Computed values

At the r²SCAN+U level, monoclinic WPdYb2O6 [C2/m, #12] shows a unit-cell volume (20 atoms) of 260.2 Å³.

According to r2SCAN, pyrochlore Lu2Ge2O7 [Fd-3m] has a unit-cell volume of 945.1 Å³ and a number of formula units Z of 8.

At the r²SCAN+rVV10 level, Hf2Cl7 [C2] shows a unit-cell volume of 1066 Å³, a number of formula units Z of 4 and a volume per atom of 29.61 Å³.

At the CHGNet 0.3.0 (machine-learned potential) level, orthorhombic RhNb [Pmma, #51] shows a unit-cell volume (4 atoms) of 64.74 Å³ and a volume per atom of 16.18 Å³.